{"formula": "rhombohedral HgBeS2", "sg": "R3m, No. 160", "xc": "PET-OMAD-S (machine-learned potential)", "polycrystalline shear modulus in the Voigt-Reuss-Hill approximation [GPa]": 30.18, "Young's modulus (Voigt–Reuss–Hill average) [GPa]": 79.09, "C11 [GPa]": 96.89, "C12 [GPa]": 43.04, "C13 [GPa]": 51.06, "C33 [GPa]": 161.0}
{"formula": "monoclinic Be2Si2P3Sb", "sg": "C2, No. 5", "xc": "PET-OMAD-S (machine-learned potential)", "remark": "without LO-TO splitting", "maximum zone-center phonon frequency (no LO-TO splitting) [cm^-1]": 589}
{"formula": "tetragonal CdIn2Po4", "sg": "I-4, No. 82", "xc": "r²SCAN+rVV10 shifted to the HSE06 gap", "calculated absorption threshold measured from the band-gap energy [eV]": 0.09, "direct absorption onset at α = 10 μm⁻¹ [eV]": 1.87, "α_dir(589 nm) [per μm]": 27, "ideal solar cell efficiency for a 0.5 μm thick absorber with direct absorption only [%]": 15.7}
{"formula": "hexagonal Mn4InC2As", "sg": "P-6m2, No. 187", "xc": "r2SCAN meta-GGA", "imaginary part of the dielectric constant due to interband transitions at 3 eV": 20, "imaginary part of the dielectric constant due to interband transitions at 5 eV": 9.7}
{"formula": "MnCo2Ni5", "sg": "Fmm2", "xc": "r2SCAN meta-GGA", "modulus of rigidity (G) [GPa]": 83.1, "Young's modulus [GPa]": 219, "negative ratio of transverse to axial strain": 0.32, "mass per unit volume [g/cm3]": 8.84, "bulk modulus B [GPa]": 200, "universal anisotropy": 0.54}
{"formula": "hexagonal LaAg3Al2(10-10)", "sg": "P6/mmm, No. 191", "case": "terminated by a half layer of LaAg, with Al beneath", "xc": "r2SCAN meta-GGA", "work function Φ [eV]": 3.00}
{"formula": "orthorhombic Y2ScZn6Al6", "sg": "Fmmm, No. 69", "xc": "PET-OMat-S (machine-learned potential)", "mean atomic volume [A^3/atom]": 18.2}
{"formula": "Y2Pt5Cu2Zn", "sg": "P4/mbm", "xc": "r2SCAN meta-GGA", "zz component of the Y electric-field-gradient tensor in its principal axis system [×10²¹ V/m²]": -3.39, "EFG asymmetry parameter η at the Y site": 0.40, "zz component of the Cu electric-field-gradient tensor in its principal axis system [×10²¹ V/m²]": -5.21, "EFG asymmetry parameter η at the Cu site": 0.63, "Cu NQCC (absolute value) [MHz]": 27.7, "frequency of the uppermost Cu NQR line [MHz]": 14.7}
{"formula": "rhombohedral TaMo6", "sg": "R-3m, No. 166", "xc": "r2SCAN meta-GGA", "min. optical phonon freq. at Γ (imag. as negative) [cm^-1]": 158.0}
{"formula": "Sc5Pd4Zn", "sg": "P4/mmm", "xc": "r2SCAN meta-GGA", "Re(ε) at 633 nm": -5.1, "imaginary part of the relative permittivity at 633 nm": 6.8}
{"formula": "C18H11IN2O", "sg": "P-1", "xc": "r²SCAN+rVV10 shifted to the HSE06 gap", "calculated absorption threshold measured from the band-gap energy [eV]": 0.03, "direct absorption onset at α = 10 μm⁻¹ [eV]": 2.85, "α_dir(589 nm) [per μm]": 0.00, "ideal solar cell efficiency for a 0.5 μm thick absorber with direct absorption only [%]": 7.3}
{"formula": "Na2PtH4", "sg": "I4/mmm", "xc": "r2SCAN meta-GGA", "electron Fröhlich parameter αe": 2.41, "electron polaron binding energy Ep [meV]": 81, "polaron effective mass m*p (electron) [m_0]": 0.91, "hole–LO-phonon Fröhlich coupling αh": 6.28, "effective LO phonon energy ħω_LO [meV]": 32}
{"formula": "rhombohedral EuNi3", "sg": "R-3m, No. 166", "xc": "r2SCAN meta-GGA", "mean atomic volume [A^3/atom]": 17.0}
{"formula": "hcp Zn", "sg": "P63/mmc", "xc": "vdW-DF-cx", "C33 [GPa]": 70.0, "C44 [GPa]": 36.7, "C66 [GPa]": 72.6, "expt.": "C33 = 63.47 GPa (single crystal, 295 K), C44 = 39.6 GPa (hcp (Mg type), single crystal), C66 = 67 GPa (hcp, single crystal)"}
{"formula": "antifluorite beryllium carbide", "xc": "r2SCAN meta-GGA", "Be RMS displacement per axis at 0 K [Å]": 0.058, "C RMS displacement per axis at 0 K [Å]": 0.048}
{"formula": "Pd3Te2", "sg": "R32", "xc": "r2SCAN meta-GGA", "single-crystal elastic constant C11 [GPa]": 138, "single-crystal elastic constant C12 [GPa]": 84.2, "single-crystal elastic constant C13 [GPa]": 51.7, "single-crystal elastic constant C33 [GPa]": 132, "single-crystal elastic constant C44 [GPa]": 36.1, "single-crystal elastic constant C14 [GPa]": 7.5}